Task: estimate the DFT (r2SCAN) result for IrNi<sub>3</sub>Ge<sub>4</sub> (No. 6).
Answer: average energy of a set of vacancies 1.44 eV

Q: What does DFT (r2SCAN) give for ThY<sub>3</sub>Ge<sub>3</sub> (No. 161)?
A: The average energy of a set of vacancies is 1.77 eV.